Calculated properties

With RPBE, we obtain for CoPt3 in Pm-3m a volume of the conventional unit cell (4 atoms) of 59.88 Å³.